Calculated properties

| Formula | Space group | Functional | Result |
|---|---|---|---|
| ordered LaPt2Sb1.5As0.5 | P-4m2, #115 | r²SCAN | As quadrupolar coupling magnitude 56.2 MHz; highest ν_NQR(As) 28.1 MHz |
| ordered Rb0.375K0.5Li0.125I | R-3m, #166 | r²SCAN+rVV10 | Li quadrupolar coupling magnitude 0.0068 MHz; highest ν_NQR(Li) 0.0034 MHz |
| C3CsN3O | P21/c, #14 | r²SCAN | O quadrupolar coupling magnitude 14.1 MHz; highest ν_NQR(O) 4.05 MHz |
| CaLaSn4 | Cmcm, #63 | r²SCAN | La quadrupolar coupling magnitude 16.1 MHz; highest ν_NQR(La) 3.38 MHz |
| ordered K0.5Na0.5Br | R-3m, #166 | r²SCAN+rVV10 | Na quadrupolar coupling magnitude 0.461 MHz; highest ν_NQR(Na) 0.230 MHz; principal EFG component Vzz at the Br site -0.30 ×10²¹ V/m²; ηQ(Br) 0.00; Br quadrupolar coupling magnitude 2.20 MHz; highest ν_NQR(Br) 1.10 MHz |
| BHHgS | R3m, #160 | r²SCAN+rVV10 | H quadrupolar coupling magnitude 0.128 MHz; highest ν_NQR(H) 0.096 MHz; principal EFG component Vzz at the S site -12.8 ×10²¹ V/m²; ηQ(S) 0.00; S quadrupolar coupling magnitude 21.5 MHz; highest ν_NQR(S) 10.7 MHz |
| BrCuP4S3 | Cmce, #64 | r²SCAN+rVV10 | Br quadrupolar coupling magnitude 138 MHz; highest ν_NQR(Br) 75.8 MHz |
| Co4CrNi | P4/mmm, #123 | r²SCAN | Ni quadrupolar coupling magnitude 2.06 MHz; highest ν_NQR(Ni) 1.03 MHz |
| NiO4PdZn | Imma, #74 | r²SCAN+U | Ni quadrupolar coupling magnitude 22.5 MHz; highest ν_NQR(Ni) 11.3 MHz |
| AsMnO6Zn | P-31c, #163 | r²SCAN+U | Mn quadrupolar coupling magnitude 11.7 MHz; highest ν_NQR(Mn) 3.50 MHz; principal EFG component Vzz at the As site 1.91 ×10²¹ V/m²; ηQ(As) 0.00; As quadrupolar coupling magnitude 14.4 MHz; highest ν_NQR(As) 7.19 MHz |
| Cl10Cs3NRe2 | I4/mmm, #139 | r²SCAN+rVV10 | N quadrupolar coupling magnitude 2.62 MHz; highest ν_NQR(N) 1.97 MHz |
| Ba2BiCa2OSb | I4mm, #107 | r²SCAN+rVV10 | Bi quadrupolar coupling magnitude 74.9 MHz; highest ν_NQR(Bi) 12.5 MHz; principal EFG component Vzz at the Sb site 2.77 ×10²¹ V/m²; ηQ(Sb) 0.00; Sb quadrupolar coupling magnitude 36.4 MHz; highest ν_NQR(Sb) 10.9 MHz |